DFT results

## cubic GeTe
HSE results
complexity factor of the electrons in HSE06: 5.6
electron mass in HSE06, in the lightest direction: 0.09 mₑ
electron mass in HSE06, in the heaviest direction: 0.09 mₑ
least vertical distance from the electrons' band to the next, near its edge, in HSE06: 0.15 eV
assured complexity factor of the electrons in HSE06: 5.6
assured density-of-states mass of the electrons in HSE06: 0.29 mₑ